DFT results

Crystal	Space group	System	Theory	Remark	Result
Zn7P10	#43	H interstitial, optimal growth conditions for forming the defect	r2SCAN with HSE06 band edges	-	formation energy E_f of the defect with charge +1 for a Fermi level at the top of the valence band 0.10 eV; formation energy E_f of the defect with charge -1 for a Fermi level at the top of the valence band 3.19 eV
orthorhombic Mo3Sc2O12	-	substitutional Zr impurity at the Sc site, optimal growth conditions for forming the defect	r2SCAN with HSE06 band edges	further charges may be stable	formation energy E_f of the defect with charge +1 for a Fermi level at the top of the valence band -3.29 eV; formation energy E_f of the defect with charge 0 for a Fermi level at the top of the valence band 0.66 eV
zinc-blende CdSe	-	substitutional O impurity at the Se site, optimal growth conditions for forming the defect	r2SCAN+rVV10 with HSE06 band edges	-	formation energy E_f of the defect with charge 0 for a Fermi level at the top of the valence band 0.84 eV; formation energy E_f of the defect with charge -1 for a Fermi level at the top of the valence band 3.17 eV
shandite SnInCo3S2	-	S vacancy, optimal growth conditions for forming the defect	r2SCAN with HSE06 band edges	-	formation energy E_f of the defect with charge 0 for a Fermi level at the top of the valence band 1.89 eV; formation energy E_f of the defect with charge -2 for a Fermi level at the top of the valence band 3.56 eV
CaLi2GeO4	#121	substitutional Mg impurity at the Li site, optimal growth conditions for forming the defect	r2SCAN with HSE06 band edges	-	formation energy E_f of the defect with charge +1 for a Fermi level at the top of the valence band -2.83 eV; formation energy E_f of the defect with charge -1 for a Fermi level at the top of the valence band 7.86 eV
K2TeI6	P21/c	interstitial H, in the growth that favours it most	r2SCAN+rVV10 with HSE06 band edges	-	formation energy E_f of the defect with charge +1 for a Fermi level at the top of the valence band 0.51 eV; formation energy E_f of the defect with charge 0 for a Fermi level at the top of the valence band 1.70 eV; formation energy E_f of the defect with charge -1 for a Fermi level at the top of the valence band 3.17 eV
YNiSb	F-43m	Sn on Sb's site, in the growth that favours it most	r2SCAN with HSE06 band edges	-	formation energy E_f of the defect with charge 0 for a Fermi level at the top of the valence band 0.05 eV; formation energy E_f of the defect with charge -1 for a Fermi level at the top of the valence band 0.07 eV
C17H16N2	#2	substitutional S impurity at the N site, 2i site, fractional coordinates 0.17, 0.87, 0.19, in equilibrium with the competing phases the host would decompose into	r2SCAN+rVV10 with HSE06 band edges	-	formation energy E_f of the defect with charge 0 for a Fermi level at the top of the valence band 0.76 eV; formation energy E_f of the defect with charge -1 for a Fermi level at the top of the valence band 4.00 eV
HfSe3	P21/m	As on Se's site, site 2e at 0.61 0.25 0.83, in the growth that favours it most	r2SCAN+rVV10 with HSE06 band edges	-	formation energy E_f of the defect with charge +3 for a Fermi level at the top of the valence band 1.79 eV; formation energy E_f of the defect with charge +2 for a Fermi level at the top of the valence band 1.86 eV; formation energy E_f of the defect with charge +1 for a Fermi level at the top of the valence band 1.56 eV; formation energy E_f of the defect with charge 0 for a Fermi level at the top of the valence band 1.61 eV; formation energy E_f of the defect with charge -1 for a Fermi level at the top of the valence band 2.13 eV
AgCdAlTe3	Cm	Mg on Al's site, in the growth that favours it most	r2SCAN+rVV10 with HSE06 band edges	further charges may be stable	formation energy E_f of the defect with charge +1 for a Fermi level at the top of the valence band 1.31 eV; formation energy E_f of the defect with charge 0 for a Fermi level at the top of the valence band 0.49 eV; formation energy E_f of the defect with charge -1 for a Fermi level at the top of the valence band 0.58 eV
ThNI	P4/nmm	interstitial N, in the growth that favours it most	r2SCAN+rVV10 with HSE06 band edges	-	formation energy E_f of the defect with charge -3 for a Fermi level at the top of the valence band 12.08 eV
Sr3BN3	P4/mmm	interstitial Sr, in the growth that favours it most	r2SCAN with HSE06 band edges	further charges may be stable	formation energy E_f of the defect with charge +2 for a Fermi level at the top of the valence band 2.50 eV; formation energy E_f of the defect with charge +1 for a Fermi level at the top of the valence band 3.78 eV; formation energy E_f of the defect with charge 0 for a Fermi level at the top of the valence band 5.09 eV
cooperite (PtS)	-	substitutional O impurity at the S site, optimal growth conditions for forming the defect	r2SCAN with HSE06 band edges	-	formation energy E_f of the defect with charge 0 for a Fermi level at the top of the valence band 0.77 eV
2H-MoSe2	-	substitutional As impurity at the Se site, optimal growth conditions for forming the defect	r2SCAN+rVV10 with HSE06 band edges	-	formation energy E_f of the defect with charge 0 for a Fermi level at the top of the valence band 0.97 eV; formation energy E_f of the defect with charge -1 for a Fermi level at the top of the valence band 1.05 eV
smithsonite (ZnCO3)	-	substitutional Li impurity at the Zn site, optimal growth conditions for forming the defect	r2SCAN with HSE06 band edges	further charges may be stable	formation energy E_f of the defect with charge 0 for a Fermi level at the top of the valence band 1.41 eV; formation energy E_f of the defect with charge -1 for a Fermi level at the top of the valence band 2.40 eV
Cs2GeCl6	#225	interstitial Cl, optimal growth conditions for forming the defect	r2SCAN+rVV10 with HSE06 band edges	-	formation energy E_f of the defect with charge +1 for a Fermi level at the top of the valence band 0.46 eV; formation energy E_f of the defect with charge 0 for a Fermi level at the top of the valence band 2.64 eV; formation energy E_f of the defect with charge -1 for a Fermi level at the top of the valence band 4.46 eV
Ca4CN4	#62	substitutional Er impurity at the Ca site, 4c site (0.14, 0.25, 0.76), most favorable growth conditions for this defect	r2SCAN with HSE06 band edges	-	formation energy E_f of the defect with charge +1 for a Fermi level at the top of the valence band -1.10 eV
Mg2SrSb2	#164	interstitial Sb, optimal growth conditions for forming the defect	r2SCAN+rVV10 with HSE06 band edges	further charges may be stable	formation energy E_f of the defect with charge -3 for a Fermi level at the top of the valence band 7.43 eV
3R-CuYO2	-	interstitial O, optimal growth conditions for forming the defect	r2SCAN with HSE06 band edges	further charges may be stable	formation energy E_f of the defect with charge 0 for a Fermi level at the top of the valence band 0.72 eV; formation energy E_f of the defect with charge -1 for a Fermi level at the top of the valence band 2.69 eV; formation energy E_f of the defect with charge -2 for a Fermi level at the top of the valence band 5.35 eV
CaSrF4	#166	substitutional O impurity at the F site, 6c site (0, 0, 0.38), most favorable growth conditions for this defect	r2SCAN with HSE06 band edges	-	formation energy E_f of the defect with charge +2 for a Fermi level at the top of the valence band -1.09 eV; formation energy E_f of the defect with charge +1 for a Fermi level at the top of the valence band -0.35 eV; formation energy E_f of the defect with charge 0 for a Fermi level at the top of the valence band 1.68 eV; formation energy E_f of the defect with charge -1 for a Fermi level at the top of the valence band 5.73 eV
La2SiO5	C2/c	Cl on O's site, site 8f at 0.02 0.09 0.89, in the growth that favours it most	r2SCAN with HSE06 band edges	further charges may be stable	formation energy E_f of the defect with charge +1 for a Fermi level at the top of the valence band -3.08 eV; formation energy E_f of the defect with charge -1 for a Fermi level at the top of the valence band 8.57 eV
tetragonal rutile SnO2	-	substitutional Sb impurity at the Sn site, optimal growth conditions for forming the defect	r2SCAN with HSE06 band edges	further charges may be stable	formation energy E_f of the defect with charge +1 for a Fermi level at the top of the valence band -2.94 eV
K2Zn(H2P2O7)2·2H2O	P-1	interstitial K, in the growth that favours it most	r2SCAN with HSE06 band edges	-	formation energy E_f of the defect with charge +1 for a Fermi level at the top of the valence band -1.57 eV
Cd3TeS2	#43	Cd vacancy, 16b (0.02 0.08 0.51), allowed μ_i giving the lowest defect E_form	r2SCAN+rVV10 with HSE06 band edges	-	formation energy E_f of the defect with charge +4 for a Fermi level at the top of the valence band 1.97 eV; formation energy E_f of the defect with charge +3 for a Fermi level at the top of the valence band 1.53 eV; formation energy E_f of the defect with charge +2 for a Fermi level at the top of the valence band 1.36 eV; formation energy E_f of the defect with charge +1 for a Fermi level at the top of the valence band 2.06 eV; formation energy E_f of the defect with charge -1 for a Fermi level at the top of the valence band 2.52 eV